Calculated properties

AlZn2Sr2 (space group Immm) was studied in r2SCAN meta-GGA, where its enthalpy of formation equals -0.3 eV/atom.

Zr2Hf2C3O (space group R-3m) was studied in HSE06 hybrid DFT, where its enthalpy of formation equals -1.5 eV/atom.

Within PET-MAD-S 1.6+D3(BJ) (machine-learned potential), AuPS2 (space group Pm) is found to have an enthalpy of formation of -0.2 eV/atom.

GaInZnO4 (space group Cm) was studied in r2SCAN meta-GGA, where its enthalpy of formation equals -1.9 eV/atom.

Within r2SCAN+rVV10, Mg2SiGeP4 (space group I-4) is found to have an enthalpy of formation of -0.5 eV/atom.

Within r2SCAN meta-GGA, InZr4C2 (space group R-3m) is found to have an enthalpy of formation of -0.8 eV/atom.

Rh2Cm2O7 (space group Fd-3m) was studied in r2SCAN meta-GGA, where its enthalpy of formation equals -2.1 eV/atom.

ScRbPo2 (space group R-3m) was studied in HSE06 hybrid DFT, where its enthalpy of formation equals -1.2 eV/atom.

Sn5Ru3La2 (space group Ibam) was studied in r2SCAN meta-GGA, where its enthalpy of formation equals -0.5 eV/atom.

tetragonal MoMgSr2O6 was studied in r2SCAN meta-GGA, where its enthalpy of formation equals -2.9 eV/atom.

HfKRbS3 (space group C2/c) was studied in r2SCAN+rVV10, where its enthalpy of formation equals -1.7 eV/atom.

Al5Cu2Ni2Co (space group P4mm) was studied in HSE06 hybrid DFT, where its enthalpy of formation equals -0.5 eV/atom.